With r2SCAN, we obtain for Zr<sub>3</sub>RhIr<sub>2</sub>Sn<sub>3</sub> (space group P-62c) a total magnetic moment of 0.00 μB per formula unit.
Calculations on MnSnF<sub>6</sub> (space group Fm-3m) with r2SCAN yield a total magnetic moment of 0.00 μB per formula unit.
With r2SCAN, we obtain for TlMnSnF<sub>7</sub> (space group Cmcm) a total magnetic moment of 0.00 μB per formula unit.
With r2SCAN, we obtain for BaIrSbF (space group P4/mmm) a total magnetic moment of 0.00 μB per formula unit.
With SOGGA11, we obtain for K<sub>2</sub>MnF<sub>5</sub> (potassium pentafluoromanganate(III)) (space group P4/mmm) (remark: not the ground state) a total magnetic moment of 4.0 μB per formula unit.
Calculations on Sc6GeTe5 (space group C2/m) with r2SCAN+rVV10 yield a total magnetic moment of 0.00 μB per formula unit.
Calculations on NaWMoO6 (space group P4mm) with r2SCAN yield a total magnetic moment of 0.00 μB per formula unit.
Calculations on ZnHf<sub>6</sub>N<sub>3</sub> (space group P2<sub>1</sub>/m) with r2SCAN+rVV10 yield a total magnetic moment of 0.00 μB per formula unit.
With r2SCAN+rVV10, we obtain for Y<sub>2</sub>TaS<sub>5</sub> (space group Pnma) (remark: the magnetic order is undecided) a total magnetic moment of 1.00 μB per formula unit.
With PBE, we obtain for trirutile cobalt antimonate a total magnetic moment of 0.00 μB per formula unit.
Calculations on NiSc<sub>2</sub>N<sub>2</sub> (space group I4/mmm) with r2SCAN yield a total magnetic moment of 0.00 μB per formula unit.
Calculations on Sc<sub>2</sub>Pt<sub>2</sub>Sn (space group P4/mbm) with r2SCAN+rVV10 yield a total magnetic moment of 0.00 μB per formula unit.
Calculations on Ca2HfMnC2N2 (space group P63/mmc) with r2SCAN yield a total magnetic moment of 0.00 μB per formula unit.
Calculations on YCrPoO<sub>6</sub> (space group P-31c) with r2SCAN yield a total magnetic moment of 0.00 μB per formula unit.
With PBEsol, we obtain for TcRhGeAs (space group P2<sub>1</sub>/m) a total magnetic moment of 0.00 μB per formula unit.
Calculations on FeTiAsSe2 (space group P2/m) with r2SCAN+rVV10 yield a total magnetic moment of 0.99 μB per formula unit.
Calculations on Ba<sub>4</sub>ZrO<sub>6</sub> (space group R-3c) with r2SCAN yield a total magnetic moment of 0.00 μB per formula unit.
With r2SCAN+U, we obtain for Ba<sub>4</sub>GdCo<sub>3</sub>O<sub>12</sub> (space group Cm) a total magnetic moment of 7.0 μB per formula unit.
With r2SCAN+rVV10, we obtain for CdIn4P4Se (space group R3m) a total magnetic moment of 0.00 μB per formula unit.
With r2SCAN, we obtain for TiN<sub>3</sub> (space group P4/nmm) a total magnetic moment of 0.00 μB per formula unit.
With LDA, we obtain for Cu3Au-type Ni<sub>3</sub>Mn a total magnetic moment of 4.02 μB per formula unit.
With r2SCAN, we obtain for Ta<sub>6</sub>Co<sub>16</sub>Si<sub>7</sub> G phase (remark: the magnetic order is undecided) a total magnetic moment of 0.00 μB per formula unit.
With r2SCAN, we obtain for B2 C1 Ni2 Sm1 (space group #139) (remark: 4f moments left out) a total magnetic moment of 0.00 μB per formula unit.
Calculations on Mn2SbNbO6 (space group Cmcm) with r2SCAN yield a total magnetic moment of 0.00 μB per formula unit.